First-principles data

When Th3IrSe2 (space group C2/m) is calculated with r2SCAN, the magnetic moment is 0.0 μB/atom. When hexagonal NbAgS<sub>2</sub> (space group P6<sub>3</sub>mc) is calculated with r2SCAN+rVV10, the magnetic moment is 0.0 μB/atom. We ran r2SCAN on orthorhombic Al<sub>2</sub>Cu<sub>2</sub>CoRu (space group Fmm2) and found that its magnetic moment is 0.5 μB/atom. When rhombohedral Ga<sub>4</sub>Ni<sub>3</sub> (space group R-3m) is calculated with r2SCAN, the magnetic moment is 0.0 μB/atom. When BeTi8Sn7F48 (space group Fm-3m) is calculated with PBE0, the magnetic moment is 0.0 μB/atom. When cubic Ni<sub>2</sub>Mo (space group Fd-3m) (constrained to the NbNi<sub>2</sub> lattice) is calculated with WC, the magnetic moment is 0.0 μB/atom. We ran r2SCAN on orthorhombic CoScGe<sub>2</sub> (space group Pbam) and found that its magnetic moment is 0.0 μB/atom. We ran r2SCAN on MgFeRu (space group Imma) and found that its magnetic moment is 0.0 μB/atom.